{"compound": "rock-salt BrRb", "space_group": "Fm-3m, #225", "method": "r2SCAN", "unit-cell volume (Z = 4) [Å³]": 332.2}
{"compound": "elpasolite Cs2NaBiF6", "space_group": "Fm-3m", "method": "PBE", "unit-cell volume (40 atoms) [Å³]": 818.4, "volume per atom [Å³]": 20.46}
{"compound": "barium strontium antimonide BaSr₂Sb₂", "space_group": "Cmc2₁, #36", "method": "PET-OMat-S (machine-learned potential)", "unit-cell volume [Å³]": 829.3, "number of atoms in the cell": 20, "volume per atom [Å³]": 41.47}
{"compound": "Br₂H₆SSe", "space_group": "R3m, #160", "method": "vdW-DF3-opt1", "remark": "doubtful: it relaxed to a cell whose proportions differ from the given one's by over 8%", "unit-cell volume (hexagonal axes) [Å³]": 454.9, "number of atoms in the cell": 30}
{"compound": "AgCdLiS₂Se₂Sn", "space_group": "C2, #5", "method": "r2SCAN", "unit-cell volume (Z = 2) [Å³]": 404.3}
{"compound": "niobium vanadium nitride Nb₂VN₃", "space_group": "P-6m2, #187", "method": "CHGNet 0.3.0 (machine-learned potential)", "unit-cell volume [Å³]": 123.9, "number of formula units Z": 2}
{"compound": "Zn-Ag compound ZnAg₃", "space_group": "Pm-3m, #221", "method": "LDA", "unit-cell volume [Å³]": 61.71, "number of atoms in the cell": 4}
{"compound": "Al₃PSb₂", "space_group": "P3m1, #156", "method": "r2SCAN", "unit-cell volume [Å³]": 315.7, "number of formula units Z": 2}